Simulation summary

Calculations on GaAl(H2S)BrCl5·H2O (P-1) with the Bethe-Salpeter equation (on r2SCAN's bands, from G0W0's gap) yield a computed photon energy of the first bright exciton (counted from G0W0's gap) of 5.46 eV.